Computed values

| Formula | Symmetry | Functional | Result |
|---|---|---|---|
| Sn2NbTaY2 | P-4m2 | HISS | unit cell volume (6 atoms) 142.1 Å³ |
| roquesite (InCuS2) | - | BLYP | unit cell volume 372.5 Å³; number of atoms in the cell 16; volume per atom 23.28 Å³ |
| Sn3Ru2Zr3 | P-62m | PET-OMat-S (machine-learned potential) | unit cell volume 162.7 Å³; number of formula units Z 1 |
| Cr3Ta3BP2 | P-62m | DFT-r2SCAN | unit cell volume 112.8 Å³; number of formula units Z 1 |